Calculated properties

Compound  Symmetry  Theory  Result
cubic SnGe₂₆Te₂₇  Fm3̄m  HSEsol  volume of the unit cell (Z = 4) 5584 Å³
hexagonal ZrV₆P₄  P6̄m2  DFT-r2SCAN  conventional cell volume (11 atoms) 149.9 Å³; volume per atom 13.63 Å³
monoclinic NbPtS₄  P2/m  DFT (LDA)  unit-cell volume (Z = 1) 109.5 Å³
hexagonal V₂WP₃  P6̄2c  DFT-r2SCAN  unit-cell volume 164.5 Å³; number of formula units Z 2; volume per atom 13.71 Å³
trigonal KMgRhCl₆  P312  DFT-PBEsol  cell volume (9 atoms) 235.5 Å³; volume per atom 26.17 Å³
orthorhombic Ba₂ZnO₃  Immm  PET-OMat-S (machine-learned potential)  conventional cell volume (12 atoms) 219.7 Å³; volume per atom 18.31 Å³
trigonal GeSSe  P3m1  MACE-MPA-0+D3(BJ) (machine-learned potential)  unit-cell volume 62.95 Å³; number of formula units Z 1
triclinic Ba₆Al₄(B₆O₁₃)(B₆O₁₄)(BO₃)₂  P1̄  revPBE+D3  unit cell volume 1447 Å³; number of atoms in the cell 114; volume per atom 12.69 Å³
PtCuAl3  P3m1  PET-MAD-S 1.6 (machine-learned potential)  unit cell volume 76.93 Å³; number of formula units Z 1; volume per atom 15.39 Å³
hexagonal MoGe  P6̄m2  DFT-PBE  unit cell volume 32.06 Å³; number of formula units Z 1; volume per atom 16.03 Å³
monoclinic ordered Zn₀.₅Hg₀.₅Se  Cm  DFT (LDA)  unit-cell volume (16 atoms) 396.8 Å³
cubic Pb₂ScBiO₆  Fm3̄m  DFT-HSE06  volume of the conventional unit cell 563.6 Å³; number of atoms in the cell 40
tetragonal Bi₂Pd  -  DFT (LDA)  volume of the unit cell 141.3 Å³; number of formula units Z 2
rhombohedral CaLaAgSeS₂  R3m  DFT-r2SCAN  volume of the conventional unit cell (hexagonal axes, 18 atoms) 472.0 Å³
orthorhombic NbTa₅IrPt  Pmm2  vdW-DF-cx  conventional cell volume 135.4 Å³; number of formula units Z 1
monoclinic KBaVS₄  P2₁/m  DFT-PBE  volume of the conventional unit cell 415.8 Å³; number of formula units Z 2; volume per atom 29.70 Å³